Computed values

- rhombohedral Al2GaIn2P5 [R3m, #160]: GFN1-xTB (tight binding) cell volume (hexagonal axes) 700.1 Å³, number of atoms in the cell 30
- tetragonal OPt4S3 [I-42m, #121]: GGA-PBEsol cell volume V 267.5 Å³, number of atoms in the cell 16, volume per atom 16.72 Å³